DFT results

At the PBEsol level, WNbV2C3 (tungsten niobium vanadium carbide) [Cm] shows a unit cell volume (14 atoms) of 148.0 Å³.

At the LAK level, Ru2Si3 [Pbcn] shows a unit cell volume of 556.4 Å³ and a number of formula units Z of 8.

At the PBEsol level, intermetallic Hf3ZrAl2 [P-3m1] shows a unit cell volume of 116.8 Å³, a number of formula units Z of 1 and a volume per atom of 19.47 Å³.

According to r2SCAN, ZrCoAs (zirconium cobalt arsenide) [P4/nmm] has a unit cell volume of 106.3 Å³ and a number of atoms in the cell of 6.

According to optB88-vdW, Cd3PbSe4 [R3m] has a unit cell volume (hexagonal axes) of 763.7 Å³, a number of formula units Z of 3 and a volume per atom of 31.82 Å³.

According to r2SCAN, Y2VPO8 [I-4m2] has a unit cell volume (24 atoms) of 304.2 Å³ and a volume per atom of 12.67 Å³.

At the r2SCAN level, Ti2AuB3 (titanium gold boride) [P-3m1] shows a unit cell volume of 129.2 Å³ and a number of atoms in the cell of 12.

According to r²SCAN-L, intermetallic MgTaIrZn [F-43m] has a unit cell volume of 250.7 Å³ and a number of formula units Z of 4.

According to HSE06, intermetallic BaMg3La2 [P4/mmm] has a unit cell volume (Z = 1) of 208.6 Å³.

According to LDA+SOC, PtCu3 [Pm-3m] has a unit cell volume of 47.72 Å³, a number of formula units Z of 1 and a volume per atom of 11.93 Å³.

According to PBE0, SrAl2O4 [P21] has a unit cell volume (28 atoms) of 384.7 Å³.

According to PBE+D3(BJ), HfZrSnS6 (hafnium zirconium tin sulfide) [P3m1] has a unit cell volume of 197.4 Å³ and a number of formula units Z of 1.

According to r²SCAN+U+rVV10, V3Br7Cl [P3m1] has a unit cell volume of 285.7 Å³, a number of atoms in the cell of 11 and a volume per atom of 25.97 Å³.

According to r²SCAN+rVV10, Si3O6Se [Cm] has a unit cell volume of 1568 Å³ and a number of formula units Z of 8.

According to HISS, intermetallic CaTiPt2Sn [I-4m2] has a unit cell volume of 204.4 Å³, a number of formula units Z of 2 and a volume per atom of 20.44 Å³.

According to r²SCAN+rVV10, Fe2Ga3S7 (iron gallium sulfide) [P1] has a unit cell volume (Z = 1) of 250.3 Å³.

At the HSE06 level, PbAlO(BO3) [Pnma] shows a unit cell volume of 327.3 Å³ and a number of atoms in the cell of 28.

According to r²SCAN+D3(BJ), Na3TeF [Pm-3m] has a unit cell volume (Z = 1) of 99.21 Å³.

At the r2SCAN level, InGa6N5As2 [R3m] shows a unit cell volume (hexagonal axes, Z = 3) of 624.3 Å³.

At the PBEsol level, Na4CdN2 (sodium cadmium nitride) [R-3m] shows a unit cell volume (hexagonal axes, Z = 3) of 362.6 Å³ and a volume per atom of 17.26 Å³.

According to r²SCAN+rVV10, C32H36Al2Cl2CrN2S2 [P-1] has a unit cell volume (Z = 1) of 791.6 Å³.

At the PBEsol level, intermetallic CsIn [Fd-3m] shows a unit cell volume of 590.1 Å³ and a number of formula units Z of 8.

At the r2SCAN level, Ag2MgGeS4 [P-42m] shows a unit cell volume of 179.0 Å³, a number of atoms in the cell of 8 and a volume per atom of 22.38 Å³.

At the r2SCAN level, LiCa7Pt24O48 (lithium calcium platinum oxide) [Cmmm] shows a unit cell volume of 1883 Å³ and a number of atoms in the cell of 160.

According to r2SCAN, CaScZn2Ge2 (calcium scandium zinc germanide) [P-3m1] has a unit cell volume of 118.3 Å³ and a number of formula units Z of 1.

At the PBE level, RbMgAs (rubidium magnesium arsenide) [P4/nmm] shows a unit cell volume of 177.2 Å³ and a number of atoms in the cell of 6.

At the r2SCAN level, Ti3N2 (titanium nitride) [R-3c] shows a unit cell volume (hexagonal axes, 30 atoms) of 333.6 Å³.

At the r2SCAN level, Na4BeP2 (sodium beryllium phosphide) [R-3m] shows a unit cell volume (hexagonal axes) of 488.9 Å³ and a number of atoms in the cell of 21.

At the PBEsol level, Na4HClBr2 [P2/m] shows a unit cell volume (Z = 1) of 180.1 Å³.

At the PBEsol level, Sr2FeH6 [Fm-3m] shows a unit cell volume of 396.3 Å³ and a number of formula units Z of 4.

According to PET-MAD-S 1.6 (machine-learned potential), CdZn3Te4 (cadmium zinc telluride) [P3m1] has a unit cell volume of 240.8 Å³ and a number of atoms in the cell of 8.

According to PET-OMAD-S (machine-learned potential), WPt4 [I4/m] has a unit cell volume (10 atoms) of 149.8 Å³.